According to LDA, VPd2Cu in P4/mmm (remark: doubtful: it includes the strain energy of another functional's geometry) has an enthalpy of formation of -0.19 eV/atom. According to r²SCAN+rVV10, CuInO(AsO4) in P21/c has an enthalpy of formation of -1.40 eV/atom. According to MS2, IrRhCuGa in F-43m (remark: doubtful: it includes the strain energy of another functional's geometry) has an enthalpy of formation of -0.27 eV/atom. At the r²SCAN level, Au6In2Bi in C2/m shows an enthalpy of formation of -0.05 eV/atom. At the r²SCAN+U level, PdV2O6 in P-1 shows an enthalpy of formation of -1.92 eV/atom. At the r²SCAN+U level, Ba2Np2O7 in Imma shows an enthalpy of formation of -3.33 eV/atom. According to PBEsol, Sr4ZnCdGe4O2S12 in P-4 has an enthalpy of formation of -1.28 eV/atom. At the r²SCAN level, PbU2O2 in I4/mmm shows an enthalpy of formation of -2.33 eV/atom. At the r²SCAN+rVV10 level, BaHI2 in C2/m shows an enthalpy of formation of -1.51 eV/atom. At the r²SCAN level, HfZrAuN in Cmcm shows an enthalpy of formation of -1.29 eV/atom. According to HSE06, ZnPtF6 in P-31c (remark: doubtful: it includes the strain energy of another functional's geometry) has an enthalpy of formation of -1.86 eV/atom. According to PET-OMat-S (machine-learned potential), CaOs2As2 in I4/mmm has an enthalpy of formation of -0.28 eV/atom.